[MACE-MPA-0+D3(BJ) (machine-learned potential)] Ca2LaInSe4 (space group P2/m): unit cell volume (8 atoms) = 220.9 Å³
[DFT-PBE] Cs4RbCa2As3 (space group I4/mmm): unit cell volume (Z = 2) = 797.5 Å³, volume per atom = 39.88 Å³
[DFT-PBEsol] BaSrTa2O6 (space group P4/mmm): unit cell volume = 133.1 Å³, number of atoms in the cell = 10, volume per atom = 13.31 Å³
[PET-OMAD-S (machine-learned potential)] Y2AuP3 (space group P-6m2): unit cell volume = 123.8 Å³, number of atoms in the cell = 6
[DFT-PBEsol] Mn2MoSi (space group Fm-3m): cell volume (Z = 4) = 187.2 Å³
[DFT (r2SCAN)] Fe5AlGeSi3 (space group R3m): volume of the unit cell (hexagonal axes) = 317.7 Å³, number of formula units Z = 3
[PET-OMAD-S (machine-learned potential)] HfRhGe (space group Pnma): conventional cell volume (Z = 4) = 193.0 Å³
[optB88-vdW] BaSrTiTe4 (space group P21/m): volume of the conventional unit cell (Z = 2) = 519.8 Å³
[r2SCAN+rVV10] NaNb6Te8 (space group P-3): volume of the unit cell = 364.5 Å³, number of atoms in the cell = 15
[r2SCAN+rVV10] K4ZnSb2 (space group R-3m): conventional cell volume (hexagonal axes) = 877.6 Å³, number of atoms in the cell = 21
[DFT-PBEsol] YAu2Al (space group Fm-3m): unit cell volume (16 atoms) = 305.2 Å³
[DFT-PBEsol] La8Ag2Al (space group C2/m): volume of the unit cell = 658.6 Å³, number of formula units Z = 2